{"compound": "orthorhombic Ga5Al3Sb4As4", "space_group": "Amm2", "system": "uniaxial [100] strain of -1.5%", "method": "r2SCAN", "length of lattice vector a [Å]": 4.119, "unit-cell parameter b [Å]": 16.73, "unit cell dimension c [Å]": 11.91, "mass density [g/cm^3]": 4.924, "mean distance to the closest neighbouring atom [Å]": 2.520, "shortest Sb nearest-neighbour distance [Å]": 2.606}